DFT results

crystal, symmetry, system, theory, result
Ca2Ni3RuSi4, No. 115, -, r2SCAN, "plasma frequency 4.23 eV; v_F,rms 4.96 ×10⁵ m/s; figure of merit ρ_0λ 14.7 ×10⁻¹⁶ Ω m²; ω_p,min 3.43 eV; Drude plasma energy (maximum over directions) 4.57 eV; product of bulk resistivity and mean free path (ρ_0λ) along the optimal axis 12.4 ×10⁻¹⁶ Ω m²"
CoPt3, No. 123, -, r2SCAN, unscreened Drude plasma energy 7.19 eV; lowest bare plasma energy over all polarisations 5.86 eV; −ε_1/ε_2 at 633 nm 0.66; solar absorptance of an opaque sample 25 %; T_lum (film thickness 10 nm) 17 %; hyperbolic window width 0.00 eV
K3CrPu2Se6, C2/m, -, r²SCAN+rVV10, effective mass of electrons along the crystallographic b axis 1.8 mₑ; electron effective mass at 7° from the a axis 2.2 mₑ; effective electron mass at 7° to the ab-plane normal 9.7 mₑ
Sr2Ag, Pnnm, at 1 GPa, r²SCAN+SOC, volume 41.5 Å³ per atom
InNbRu2, No. 123, -, r2SCAN, elastic tensor component C11 322 GPa; elastic tensor component C12 198 GPa; elastic tensor component C13 138 GPa; elastic tensor component C33 317 GPa; elastic tensor component C44 94.2 GPa; elastic tensor component C66 112 GPa
C14H19NO3S, P-1, -, r²SCAN+rVV10, magnitude of C_Q(S) 5.67 MHz; highest-frequency S NQR line 2.87 MHz
Pt5Ru, No. 123, -, r2SCAN, density of states at the Fermi level with spin-orbit coupling 1.27 per eV per atom; cohesive energy with SOC 5.31 eV per atom
Y2ScRh3, P4/mmm, -, r2SCAN, electric field gradient V_zz at Y -2.55 ×10²¹ V/m²; η_Q(Y) 0.00; electric field gradient V_zz at Sc 0.14 ×10²¹ V/m²; η_Q(Sc) 0.00; magnitude of C_Q(Sc) 0.745 MHz; highest-frequency Sc NQR line 0.160 MHz